Computed values

* Al2 Au3 Cu3 (space group #47): r2SCAN meta-GGA energy above hull 38 meV/atom, cohesive energy 3.86 eV/atom, states at Fermi level 0.27 per eV per atom, unenhanced Sommerfeld coefficient 5.04 mJ/(mol K²), density 11.98 g/cm³, formation energy with spin-orbit coupling -0.232 eV/atom
* Th5Fe19P12 (space group C2/m): r2SCAN meta-GGA energy above hull 56 meV/atom, cohesive energy 5.05 eV/atom, states at Fermi level 0.41 per eV per atom, unenhanced Sommerfeld coefficient 34.6 mJ/(mol K²), density 8.33 g/cm³, formation energy with spin-orbit coupling -0.631 eV/atom